Computed values

According to r2SCAN, Ti2NbIn [P4/mmm] has a volume of the unit cell (Z = 1) of 72.64 Å³.

According to PBEsol, In3PAsSb [P3m1, #156] has a volume of the unit cell of 176.0 Å³ and a number of atoms in the cell of 6.

At the r2SCAN level, the yttrium zirconium nitride YZr3N4 [P4/mmm, #123] shows a volume of the unit cell of 100.9 Å³ and a number of atoms in the cell of 8.

According to N12, K2MnI2Cl4 [I4/mmm] has a volume of the unit cell (Z = 2) of 553.3 Å³ and a volume per atom of 30.74 Å³.

According to MACE-MPA-0 (machine-learned potential), Hf3Ti3PtAl2 [Amm2] has a volume of the unit cell (Z = 2) of 334.9 Å³ and a volume per atom of 18.61 Å³.

According to r2SCAN, intermetallic ZrVCr [Imma, #74] has a volume of the unit cell of 197.8 Å³ and a number of atoms in the cell of 12.

At the PBE level, the lanthanum titanium vanadium oxide La2TiVO6 [P4/mmm, #123] shows a volume of the unit cell (Z = 1) of 121.8 Å³.

At the r2SCAN+rVV10 level, Ge2S3Se [Pm, #6] shows a volume of the unit cell (6 atoms) of 123.8 Å³ and a volume per atom of 20.64 Å³.

At the EAM (force field) level, intermetallic NiAg9 [P-6m2, #187] shows a volume of the unit cell (10 atoms) of 166.9 Å³.

At the r2SCAN+rVV10 level, C12H10N4O6 [C2/c] shows a volume of the unit cell (Z = 4) of 1240 Å³.

At the LDA level, Ag2CdGeS4 [I-4] shows a volume of the unit cell (Z = 2) of 347.8 Å³.

At the r2SCAN level, La2TiO5 [Pnma] shows a volume of the unit cell of 495.1 Å³, a number of formula units Z of 4 and a volume per atom of 15.47 Å³.

At the AM05 level, Magnéli phase Ti4O7 shows a volume of the unit cell (Z = 2) of 228.8 Å³.

At the r2SCAN level, BAsO3 [Pa-3] shows a volume of the unit cell (40 atoms) of 477.6 Å³.

According to PET-OMat-S (machine-learned potential), InBAsSb [Pmm2, #25] has a volume of the unit cell (Z = 1) of 93.39 Å³ and a volume per atom of 23.35 Å³.

According to PET-MAD-S 1.6 (machine-learned potential), scheelite SrWO4 [I41/a] has a volume of the unit cell (Z = 4) of 351.3 Å³.